First-principles data

LuAgAu$_3$ (I4/m, tetragonal), chemically disordered alloy; r2SCAN; enthalpy of mixing: -33.6 meV/atom; alloy interaction parameter: -0.224 eV per shared site; ρ$_{calc}$: 15.63 g/cm^3; deviation from Vegard's law, (V − V$_{Vegard}$)/V$_{Vegard}$: 0.0 %
lithium thallium iridium oxide Li$_6$TlIrO$_6$ (R-3m, rhombohedral); r2SCAN; d$_{NN}$(Li–O): 1.94 Å; d$_{NN}$(Ir–O): 2.00 Å; d$_{NN}$(Li–Tl): 2.96 Å
tantalum niobium carbide TaNbC$_2$ (I4$_1$/amd, tetragonal); r2SCAN+rVV10; N(E) within ~0.2 eV of E$_F$: 0.330 states/eV per atom
HfVSe4 (C2/m); r2SCAN+rVV10; main component V$_{zz}$ of the EFG tensor at Hf: -10.9 ×10²¹ V/m²; EFG asymmetry parameter η at the Hf site: 0.70; magnitude of the Hf quadrupole coupling constant: 889 MHz; highest nuclear quadrupole resonance frequency of hafnium: 181 MHz; main component V$_{zz}$ of the EFG tensor at V: 2.70 ×10²¹ V/m²; EFG asymmetry parameter η at the V site: 0.90
LiCrUSe4 (Imma); r2SCAN; chromium site moment: 2.99 μB; uranium site moment: 2.04 μB
half-Heusler HfRhSb (F-43m, cubic); r2SCAN; Fröhlich coupling constant α for electrons: 0.540; E$_b$ (electron polaron): 16 meV; polaron mass for electrons: 1.6 m_e; dimensionless Fröhlich hole–phonon coupling constant: 0.328; polaron binding energy E$_p$ (holes): 9.5 meV; m* (hole polaron): 0.55 m_e
Cd1 N2 Si1 (I-42d, tetragonal); r2SCAN; avg. Bader vol. (Cd): 15.2 Å³; avg. Bader vol. (Si): 3.2 Å³; avg. Bader vol. (N): 14.3 Å³
B6 Bi1 Fe1 O18 Sr6 (R-3, rhombohedral); r2SCAN+U; absolute value of the spin moment μ$_S$ at the Fe site (SOC included): 4.05 μB; net spin moment μ$_S$ from a spin-orbit calculation: 5.00 μB per formula unit
C16H13ClFN3O2S (P-1); r2SCAN+rVV10; ⟨q$_{Bader}$⟩(C): 0.15 e; ⟨q$_{Bader}$⟩(H): 0.08 e; ⟨q$_{Bader}$⟩(O): -1.37 e; ⟨q$_{Bader}$⟩(N): -1.03 e; ⟨q$_{Bader}$⟩(S): 3.21 e; ⟨q$_{Bader}$⟩(Cl): -0.21 e
francium lanthanum silver bromide Fr$_2$LaAgBr$_6$ (Fm-3m, cubic); r2SCAN+rVV10; highest nuclear quadrupole resonance frequency of bromine: 35.8 MHz
TiNb5NiPt (Pmm2), -0.75% biaxial strain in the (100) plane; HISS+SOC; N(E) within ~0.2 eV of E$_F$: 0.521 states/eV per atom
C$_3$H$_3$N$_3$S$_3$ (P-1, triclinic); r2SCAN+rVV10; CBM effective mass: 2.10 m_e
Ge1 La2 Sb1 (Cmcm, orthorhombic); r2SCAN+rVV10; interband part of Im ε(ω) at a photon energy of 3 eV: 12; interband part of Im ε(ω) at a photon energy of 5 eV: 8.0
intermetallic Y$_2$CoNiSn$_4$ (Pm, monoclinic); r2SCAN; main component V$_{zz}$ of the EFG tensor at Co: -1.53 ×10²¹ V/m²; EFG asymmetry parameter η at the Co site: 0.15; magnitude of the Co quadrupole coupling constant: 15.6 MHz; highest nuclear quadrupole resonance frequency of cobalt: 3.33 MHz; main component V$_{zz}$ of the EFG tensor at Ni: -1.14 ×10²¹ V/m²; EFG asymmetry parameter η at the Ni site: 0.27
C15H10ClN3O5 (P-1); r2SCAN + spin-orbit coupling; hole-band spin splitting: 0.00 meV; coefficient α of the SOC-induced valence-band spin splitting: 0.00 eV Å; spin splitting of the conduction band: 0.00 meV; spin-splitting strength α in the conduction band: 0.00 eV Å
lanthanum indium bismuth telluride LaIn$_2$BiTe$_4$ (P2/m, monoclinic), Ti-on-Bi substitution ($\mathrm{Ti_{Bi}}$), sublattice concentration 1/4; PBEsol; total spin moment per cell: 0.951 μB; highest spin magnetic moment among all atomic sites: 0.785 μB
Bi2 Cl7 Se2 (P4/n, tetragonal); r2SCAN+rVV10; energy above the convex hull: 0.0 meV/atom; cohesive energy: 2.75 eV/atom; ρ$_{calc}$: 4.77 g/cm^3; SOC-corrected formation energy: -0.884 eV/atom
cesium uranium ruthenium oxide Cs$_2$U$_3$RuO$_{12}$ (R-3m, rhombohedral); r2SCAN; CBM effective mass: 3.40 m_e
monoclinic Cu$_2$GeS$_3$; r2SCANh; V/N: 18 Å³/atom
platinum palladium nickel silicide PtPdNi$_2$Si$_2$ (P4mm, tetragonal); PET-OMat-S (machine-learned potential); lowest Γ-point phonon frequency excluding acoustic modes (imaginary reported as negative): 102.3 cm-1
Sb3 Sc1 Se1 Te5 (Pm, monoclinic); PET-OMat-S+D3(BJ) (machine-learned potential); lowest Γ-point phonon frequency excluding acoustic modes (imaginary reported as negative): 43.21 cm-1
rhodium titanium ruthenium selenide RhTiRuSe$_4$ (Cm, monoclinic); r2SCAN; main component V$_{zz}$ of the EFG tensor at Rh: 2.27 ×10²¹ V/m²; EFG asymmetry parameter η at the Rh site: 0.01; main component V$_{zz}$ of the EFG tensor at Ti: -3.81 ×10²¹ V/m²; EFG asymmetry parameter η at the Ti site: 0.34; magnitude of the Ti quadrupole coupling constant: 22.8 MHz; highest nuclear quadrupole resonance frequency of titanium: 4.82 MHz
bismuth rhodium selenide BiRh$_2$Se$_2$ (P2$_1$/m, monoclinic); r2SCAN; absorption cross section per particle volume (C$_{abs}$/V) for a small sphere immersed in water, 400 to 700 nm: 15 μm²/μm³; absorption cross section per particle volume (C$_{abs}$/V) for a small sphere immersed in water, 700 to 1350 nm: 5.1 μm²/μm³
intermetallic Ti$_2$Al (P-62m, hexagonal), neutral Ti vacancy ($\mathrm{V_{Ti}}$) (next to 6 Al and 6 Ti), 36-atom host supercell; AM05; N(E) within ~0.4 eV of E$_F$: 0.973 states/eV per atom
C1 Ge8 Si1 (R3m, rhombohedral); LDA; enthalpy of formation: 0.3 eV/atom
lanthanum zinc indium selenide LaZnInSe$_3$ (Pnma, orthorhombic); r2SCAN+rVV10; energy separation ΔE to the next valence band: 0.21 eV
melt-quenched amorphous Hf–La–Mg–O (18.5 at.% Hf, 12.4 at.% La, 6.8 at.% Mg and 62.3 at.% O); r2SCAN with HSE06's shift (remark: a learned potential made the glass); calculated optical band gap (Tauc): 5.495 eV; refractive index at a wavelength of 633 nm: 2.026
Zr6RuAl2 (P-62m), (10-10) surface; r2SCAN; surface energy γ: 1.9 J/m2
cesium sodium neodymium fluoride Cs$_2$NaNdF$_6$ (Fm-3m, cubic); HSE06 (remark: 4f levels left out); calculated minimum direct energy gap: 9.00 eV
Hg1 In2 Se1 Te3 (P2$_1$2$_1$2$_1$, orthorhombic); HSE06; calculated bandgap: 0.9 eV
Y6Ni2Ga (Immm); r2SCAN; V/N: 25 Å³/atom
hafnium titanium oxide Hf$_7$TiO$_{16}$ (P-1, triclinic); r2SCAN; Fröhlich coupling constant α for electrons: 10.4; dimensionless Fröhlich hole–phonon coupling constant: 3.73; polaron binding energy E$_p$ (holes): 308 meV; effective LO phonon energy ħω_LO: 78 meV